Simulation summary

## C1 Hf4 N3 (R-3m, rhombohedral)
r2SCAN results
principal EFG component V$_{zz}$ at the C site: 0.35 ×10²¹ V/m²
η$_{Q}$(C): 0.00

## Co1 Pt1 Ti2 (P4/mmm, tetragonal)
r2SCAN results
principal EFG component V$_{zz}$ at the Ti site: -0.18 ×10²¹ V/m²
η$_{Q}$(Ti): 0.00
modulus of the titanium nuclear quadrupole coupling e²Qq/h: 1.06 MHz
highest Ti NQR frequency: 0.227 MHz

## Ga1 P1 Si1 Sr2 (P2$_{1}$/m, monoclinic)
r2SCAN+rVV10 results
principal EFG component V$_{zz}$ at the P site: -5.27 ×10²¹ V/m²
η$_{Q}$(P): 0.84

## Na2SO4 (Pnma)
r2SCAN results
principal EFG component V$_{zz}$ at the S site: 0.39 ×10²¹ V/m²
η$_{Q}$(S): 0.76
modulus of the sulfur nuclear quadrupole coupling e²Qq/h: 0.660 MHz
highest S NQR frequency: 0.360 MHz

## S2 Sc1 Y1 (R-3m, rhombohedral)
r2SCAN results
principal EFG component V$_{zz}$ at the Y site: -0.49 ×10²¹ V/m²
η$_{Q}$(Y): 0.00
principal EFG component V$_{zz}$ at the Sc site: 0.07 ×10²¹ V/m²
η$_{Q}$(Sc): 0.00
modulus of the scandium nuclear quadrupole coupling e²Qq/h: 0.389 MHz
highest Sc NQR frequency: 0.083 MHz

## Al1 In1 Ir1 O6 (P-31c, trigonal)
r2SCAN results
principal EFG component V$_{zz}$ at the In site: -1.82 ×10²¹ V/m²
η$_{Q}$(In): 0.43
modulus of the indium nuclear quadrupole coupling e²Qq/h: 34.0 MHz
highest In NQR frequency: 5.58 MHz
principal EFG component V$_{zz}$ at the Al site: 0.37 ×10²¹ V/m²
η$_{Q}$(Al): 0.11

## Cs5IBr4 (I4/mmm)
r2SCAN+rVV10 results
principal EFG component V$_{zz}$ at the I site: 2.24 ×10²¹ V/m²
η$_{Q}$(I): 0.00
modulus of the iodine nuclear quadrupole coupling e²Qq/h: 37.2 MHz
highest I NQR frequency: 11.2 MHz

## Au3 Ca2 Ga2 (C2/m, monoclinic)
r2SCAN results
principal EFG component V$_{zz}$ at the Ca site: 1.00 ×10²¹ V/m²
η$_{Q}$(Ca): 0.65
modulus of the calcium nuclear quadrupole coupling e²Qq/h: 0.985 MHz
highest Ca NQR frequency: 0.202 MHz
principal EFG component V$_{zz}$ at the Ga site: 1.97 ×10²¹ V/m²
η$_{Q}$(Ga): 0.27

## Ca1 La2 Pt1 Sr1 (P4/mmm, tetragonal)
r2SCAN results
principal EFG component V$_{zz}$ at the Sr site: -0.76 ×10²¹ V/m²
η$_{Q}$(Sr): 0.00
modulus of the strontium nuclear quadrupole coupling e²Qq/h: 5.58 MHz
highest Sr NQR frequency: 0.930 MHz
principal EFG component V$_{zz}$ at the Ca site: -6.20 ×10²¹ V/m²
η$_{Q}$(Ca): 0.00

## Fe8 W3 Zr1 (P3m1, trigonal)
r2SCAN results
principal EFG component V$_{zz}$ at the Zr site: 0.17 ×10²¹ V/m²
η$_{Q}$(Zr): 0.00
modulus of the zirconium nuclear quadrupole coupling e²Qq/h: 0.723 MHz
highest Zr NQR frequency: 0.217 MHz

## Ca1 Ir1 O6 Sn1 (P-31c, trigonal)
r2SCAN results
principal EFG component V$_{zz}$ at the O site: 6.87 ×10²¹ V/m²
η$_{Q}$(O): 0.57
modulus of the oxygen nuclear quadrupole coupling e²Qq/h: 4.25 MHz
highest O NQR frequency: 1.21 MHz

## ordered Cd$_{0.75}$Zn$_{0.25}$Br$_{2}$ (R-3m, rhombohedral)
r2SCAN+rVV10 results
principal EFG component V$_{zz}$ at the Cd site: 1.60 ×10²¹ V/m²
η$_{Q}$(Cd): 0.16
principal EFG component V$_{zz}$ at the Zn site: 0.123 ×10²¹ V/m²
η$_{Q}$(Zn): 0.00
modulus of the zinc nuclear quadrupole coupling e²Qq/h: 0.362 MHz
highest Zn NQR frequency: 0.109 MHz

## Hf1 O8 Si2 Zr1 (I-4m2, tetragonal)
r2SCAN results
principal EFG component V$_{zz}$ at the Hf site: 12.2 ×10²¹ V/m²
η$_{Q}$(Hf): 0.00
modulus of the hafnium nuclear quadrupole coupling e²Qq/h: 993 MHz
highest Hf NQR frequency: 213 MHz
principal EFG component V$_{zz}$ at the Zr site: 5.60 ×10²¹ V/m²
η$_{Q}$(Zr): 0.00

## Mn2 Ni1 Te4 (C2/m, monoclinic)
r2SCAN results
principal EFG component V$_{zz}$ at the Ni site: -1.68 ×10²¹ V/m²
η$_{Q}$(Ni): 0.37
modulus of the nickel nuclear quadrupole coupling e²Qq/h: 6.58 MHz
highest Ni NQR frequency: 3.36 MHz
principal EFG component V$_{zz}$ at the Mn site: 0.34 ×10²¹ V/m²
η$_{Q}$(Mn): 0.39

## Ag3 Pd2 Y3 (P-62m, hexagonal)
r2SCAN results
principal EFG component V$_{zz}$ at the Ag site: 9.36 ×10²¹ V/m²
η$_{Q}$(Ag): 0.27

## KDy(SO$_{4}$)$_{2}$·H$_{2}$O (P2$_{1}$/c, monoclinic)
r2SCAN results
principal EFG component V$_{zz}$ at the K site: -0.98 ×10²¹ V/m²
η$_{Q}$(K): 0.85
modulus of the potassium nuclear quadrupole coupling e²Qq/h: 1.42 MHz
highest K NQR frequency: 0.792 MHz